ScMnGe (space group P$\bar{6}$2m, No. 189), P in dilute solid solution
functional: r²SCAN
remark: it replaces Ge
solution enthalpy at the solid solubility limit: 0.36 eV
misfit volume ΔV: -6.2 Å³ per solute atom

Hf$_{2}$Ga$_{3}$ (space group Fdd2, No. 43), Cu in dilute solid solution
functional: r²SCAN
remark: it replaces Ga
solution enthalpy at the solid solubility limit: 0.34 eV
misfit volume ΔV: -2.5 Å³ per solute atom

MoN (space group P6$_{3}$/mmc, No. 194), Pt in dilute solid solution
functional: r²SCAN
remark: it replaces Mo
solution enthalpy at the solid solubility limit: 4.02 eV
misfit volume ΔV: 3.6 Å³ per solute atom

Ni3Ti-type TiPd$_{3}$, Ge in dilute solid solution
functional: r²SCAN
remark: it replaces Ti
solution enthalpy at the solid solubility limit: 0.36 eV
misfit volume ΔV: 0.0 Å³ per solute atom

Nb$_{2}$B$_{3}$ (space group Cmcm, No. 63), Cu in dilute solid solution
functional: r²SCAN
remark: it replaces B
solution enthalpy at the solid solubility limit: 1.09 eV
misfit volume ΔV: 7.7 Å³ per solute atom

HfCrP (space group Pnma, No. 62), Al in dilute solid solution
functional: r²SCAN
remark: it replaces P
solution enthalpy at the solid solubility limit: 0.52 eV
misfit volume ΔV: 7.4 Å³ per solute atom

Ir3Se8 (space group R-3), dilute Al solute
functional: r²SCAN
remark: it replaces Ir
solution enthalpy at the solid solubility limit: 0.58 eV
misfit volume ΔV: 4.2 Å³ per solute atom

L12 TiAl$_{3}$ (space group Pm$\bar{3}$m, No. 221), Co in dilute solid solution
functional: r²SCAN
remark: it replaces Al
solution enthalpy at the solid solubility limit: -0.02 eV
misfit volume ΔV: -7.9 Å³ per solute atom